Simulation summary

Q: What does r²SCAN give for Sc3RuAl3Ge2 (P-62m)?
A: The volume of the conventional unit cell is 156.7 Å³, the number of formula units Z is 1 and the volume per atom is 17.41 Å³.

Task: estimate the r2SCAN+rVV10 result for Ag2CuPO4 (P21/c).
Answer: unit-cell volume (32 atoms) 395.5 Å³ and volume per atom 12.36 Å³

Q: What does r²SCAN give for Ce3Ga2B12 (I4_1/amd)?
A: The unit cell volume is 824.8 Å³, the number of atoms in the cell is 68 and the volume per atom is 12.13 Å³.

Task: estimate the PBEsol result for TiO2 (R32).
Answer: volume of the unit cell (hexagonal axes, 27 atoms) 606.3 Å³

Q: What does r2SCAN+rVV10 give for TlIrS2 (R-3m)?
A: The unit cell volume (hexagonal axes) is 241.7 Å³, the number of atoms in the cell is 12 and the volume per atom is 20.14 Å³.

Q: What does r²SCAN give for MnCoB8 (P2/m)?
A: The volume of the unit cell (10 atoms) is 72.00 Å³.

Q: What does r2SCAN+rVV10 give for KYCuSe3 (P2_1/m)?
A: The unit cell volume is 322.9 Å³, the number of atoms in the cell is 12 and the volume per atom is 26.91 Å³.

Q: What does PET-OMat-S (machine-learned potential) give for Pd3Pt3CoAl2 (Cm)?
A: The conventional cell volume is 261.6 Å³ and the number of formula units Z is 2.

Q: What does PBEsol give for LaAlO3 (P3m1)?
A: The volume of the unit cell (Z = 1) is 64.98 Å³.

Q: What does LDA give for SnMgTe2 (P-6m2)?
A: The cell volume is 300.9 Å³ and the number of atoms in the cell is 8.

Task: estimate the PBE+U result for Ni3SeO6 (P2_1/c).
Answer: unit cell volume (20 atoms) 198.6 Å³

Q: What does PBEsol give for Li12CrMoN8 (P-4m2)?
A: The volume of the unit cell (22 atoms) is 206.0 Å³.

Q: What does r²SCAN give for Ca2GaIrO6 (P2_1/c)?
A: The cell volume (20 atoms) is 224.0 Å³.

Task: estimate the PBE+D3 result for Nd2Te3 (Pnma).
Answer: cell volume V (Z = 4) 631.8 Å³

Task: estimate the PET-OMAD-S+D3(BJ) (machine-learned potential) result for cubic Ag2O (Pn-3m).
Answer: volume of the unit cell (Z = 2) 101.3 Å³

Task: estimate the PBEsol+D3(BJ) result for Bi2TeSeS (C2/m).
Answer: cell volume V 551.6 Å³, number of formula units Z 4 and volume per atom 27.58 Å³

Task: estimate the HISS result for CaYIr2Ga (Imm2).
Answer: unit cell volume (10 atoms) 200.5 Å³

Task: estimate the PET-OMAD-S (machine-learned potential) result for TiRhAl6 (P4/mmm).
Answer: volume of the conventional unit cell 119.3 Å³, number of formula units Z 1 and volume per atom 14.91 Å³

Q: What does r²SCAN give for CeMnSi (P4/nmm)?
A: The unit cell volume (6 atoms) is 125.9 Å³.

Q: What does PBE give for SrTiGeO5 (C2/c)?
A: The volume of the unit cell is 421.1 Å³ and the number of formula units Z is 4.

Q: What does PBE give for PtCu5 (P4/mmm)?
A: The unit cell volume (6 atoms) is 76.12 Å³.

Q: What does vdW-DF-cx give for BaScMg2In2 (P-3m1)?
A: The unit cell volume (Z = 1) is 170.3 Å³ and the volume per atom is 28.38 Å³.

Q: What does r²SCAN give for TiTa2NbMo4 (R-3m)?
A: The cell volume V (hexagonal axes, Z = 3) is 394.1 Å³.

Task: estimate the GAM result for LaBiCu2O4 (P-3m1).
Answer: conventional cell volume 148.8 Å³ and number of atoms in the cell 8